{"formula": "Ti3Ba4O10", "sg": "I4/mmm", "case": "p-type carriers", "xc": "HSE06 + SOC", "S (900 K, doping 1e+18 cm⁻³) [μV K⁻¹]": 841, "S (900 K, doping 1e+19 cm⁻³) [μV K⁻¹]": 642, "S (900 K, doping 1e+20 cm⁻³) [μV K⁻¹]": 444, "S (900 K, doping 1e+21 cm⁻³) [μV K⁻¹]": 250}